DFT results

Crystal	Symmetry	Case	Theory	Harmonic heat capacity CV at 298 K (r2SCAN) [J/(mol K)]
Pt2Al3	P-3m1	-	r²SCAN, harmonic, at constant volume	112.5
HoMgO3	Pnma	element: O	r²SCAN, harmonic, at constant volume	101.0
RbLa3O5	R3m	-	r²SCAN, harmonic, at constant volume	198.0
Ti2O3(C2O4)	C2/m	-	r²SCAN+rVV10, harmonic, at constant volume	174